Simulation summary

AgGa₄Al₅ (C2/m) / r²SCAN / E_above_hull: 75 meV/atom / cohesive energy per atom: 3.15 eV atom⁻¹ / electronic density of states at the Fermi level N(E_F): 0.31 per eV per atom / γ_band: 7.4 mJ/(mol K²) / crystal density: 5.25 g/cc
Ti₄AlC₂S (P6̄m2) / PBEsol+DMFT / Sommerfeld constant: 5.776 mJ/(mol K²)
Pd₄Ni, (001) film, parent-cubic {100} orientation, thickness of about 9 Å, with replacement of the outermost palladium by lithium / PBEsol+DMFT / Sommerfeld constant: 26.450 mJ/(mol K²)
Sc₃Cu₉Ga₂ (Immm) / r²SCAN / E_above_hull: 80 meV/atom / cohesive energy per atom: 4.00 eV atom⁻¹ / electronic density of states at the Fermi level N(E_F): 0.47 per eV per atom / γ_band: 15.5 mJ/(mol K²) / crystal density: 6.90 g/cc